Simulation summary

formula, space group, theory, C_abs/V of a small sphere in water (400–700 nm) [μm²/μm³], C_abs/V of a small sphere in water (700–1350 nm) [μm²/μm³]
BaMg6Ge2, P4/mmm, r²SCAN, 13, 4.2